Calculated properties

With r2SCAN+rVV10, we obtain for CuSn2Sb3 (copper tin antimonide) in Cc, monoclinic a cell volume (Z = 4) of 749.8 Å³. With vdW-DF-C09, we obtain for YCuZn5 intermetallic in P4/mmm, tetragonal a unit cell volume (7 atoms) of 115.8 Å³. With DFT (r2SCAN), we obtain for ordered IrGa0.75Al0.25 in P4/mmm, tetragonal a conventional cell volume of 110.0 Å³ and a number of atoms in the cell of 8. Calculations on rock-salt caesium chloride with DFT (r2SCAN) yield a cell volume V (8 atoms) of 343.4 Å³.